* CuPdBiSe3 (space group P212121), (010) surface, 7.9 Å film: GGA-PBEsol (remark: doubtful: the gap is so narrow that the bands may be crossed or inverted) calculated band-gap energy 0.1 eV
* a-Ta0.51Ti0.49O2.255: r2SCAN meta-GGA (remark: a learned potential made the glass) low-frequency dielectric constant 23.119
* BaAgGa (space group P213): r2SCAN meta-GGA C_abs/V of a small sphere in water (400–700 nm) 21 μm²/μm³, C_abs/V of a small sphere in water (700–1350 nm) 5.2 μm²/μm³
* stannic oxide (space group Pnma): GW (G0W0@r²SCAN) calculated band-gap energy 2.7 eV; vs experiment: SnO2 (P42/mnm): band gap 3.6 eV (bulk)
* Cu2MnSiSe4 (space group I-42m): M06-SX maximum local spin moment 4.549 μ_B
* BaAu2As4 (space group Fddd): HSE06 hybrid DFT calculated direct gap E_g^dir 0.87 eV, calculated band gap with SOC 0.69 eV, calculated lowest direct energy gap with spin–orbit effects 0.87 eV
* Pr3Cu4Sn4 (space group Immm): r2SCAN meta-GGA CIE L* 75, CIELAB a* -1, colour coordinate b* -1, CIELAB chroma C* 1
* yttrium calcium oxoborate (space group Cm): r2SCAN meta-GGA electron DOS effective mass 0.71 mₑ, effective conduction band density of states (300 K) 1.5e+19 cm^-3, energy offset of the second conduction band from the first 0.67 eV, m_h* 3.8 mₑ, m_h* (DOS) 4.5 mₑ, effective density of states in the valence band at 300 K 2.4e+20 cm^-3
* Sr2Pd6GaP (space group R-3m): r2SCAN meta-GGA density of states at the Fermi level 0.074 per eV per atom
* double perovskite Ba2NiMoO6: derived from Berry phases for the Born charges (r²SCAN+U) largest principal component of the Born dynamical charge on molybdenum 7.30 e
* Ru6Pd5Ni (space group Immm): r2SCAN meta-GGA volume per atom 14 Å³ per atom
* Cs2HgO2 (space group I4/mmm): r²SCAN+rVV10 mean Cs on-site force constant 37 N/m, mean Hg on-site force constant 257 N/m, mean O on-site force constant 136 N/m
* PrRh3B (space group Pm-3m), (111) surface, outermost layer a half-occupied layer of B, subsurface PrRh3: r2SCAN meta-GGA vacuum work function 4.1 eV
* CoIn4 (space group Pm-3m): HISS+SOC D(E) averaged from about 0.2 eV below to about 0.2 eV above E_F 0.291 states/eV per atom
* KAlC2O6 (space group R-3), N substitutional on O, 16.7% N doping: r2SCAN meta-GGA calculated energy gap between occupied and unoccupied states 2.190 eV
* Hf2Zr4C3S3 (space group C2/c): r2SCAN meta-GGA formation energy -1.5 eV per atom
* AlV3S6 (space group P-1), double counting: fixed, bands: pbesol, kelvin: 600: PBEsol+DMFT at 600 K with a fixed double counting, paramagnetic E_g (DMFT, paramagnetic) 0.0 eV, largest long-lived local moment along one axis in paramagnetic DMFT 2.04 μ_B, largest unscreened (instantaneous) local moment along one axis within DMFT 2.47 μ_B
* TlAsS2 (space group P21/c): r²SCAN+rVV10, corrected for spin-orbit coupling formation energy -0.3 eV per atom
* CsBiZnTe3 (space group Cmcm), at 300 K: r²SCAN+rVV10 a-axis lattice thermal conductivity of a single 100 nm grain 1.1 W m-1 K-1, lattice thermal conductivity along the b axis within a single 100 nm grain 0.30 W m-1 K-1, c-axis lattice thermal conductivity of a single 100 nm grain 0.90 W m-1 K-1
* a-Zr0.57Hf0.33Nb0.1O2.05: r²SCAN+rVV10 (remark: a learned potential made the glass) harmonic vibrational heat capacity per unit mass at 100 K 0.150 J/g·K, harmonic vibrational heat capacity per unit mass at 150 K 0.231 J/g·K, harmonic vibrational heat capacity per unit mass at 200 K 0.295 J/g·K, harmonic vibrational heat capacity per unit mass at 250 K 0.342 J/g·K, harmonic vibrational heat capacity per unit mass at 300 K 0.376 J/g·K, harmonic vibrational heat capacity per unit mass at 400 K 0.420 J/g·K
* Cd3SiO5 (space group P4/nmm), Cl on O's site, site 2c at 0.25 0.25 0.89, in the growth that favours it most: r²SCAN with HSE06 band edges (remark: further charges may be stable; Its formation energy is below zero at every Fermi level, so either the crystal takes up this defect in bulk, or a competing phase that would limit it isn't listed) formation energy E_f of the defect with charge +1 for a Fermi level at the top of the valence band -2.43 eV
* VNiRh2 (space group P4/mmm): r2SCAN meta-GGA absolute value of the nuclear quadrupole coupling constant of nickel 5.47 MHz, max. NQR freq. (Ni) 2.73 MHz, electric field gradient V_zz at Rh -4.23 ×10²¹ V/m², rhodium electric field gradient (EFG) asymmetry parameter 0.95
* AuVI6 (space group C2/m): r²SCAN+U+rVV10 volume per atom 35 Å³ per atom
* Na2ZnGe2S6 (space group Cc): r2SCAN meta-GGA vibrational Helmholtz energy A_vib at 50 K 38 meV per atom, vibrational Helmholtz energy A_vib at 100 K 34 meV per atom, vibrational Helmholtz energy A_vib at 200 K 16 meV per atom, vibrational Helmholtz energy A_vib at 298 K -12 meV per atom, vibrational Helmholtz energy A_vib at 600 K -138 meV per atom, vibrational Helmholtz energy A_vib at 1000 K -365 meV per atom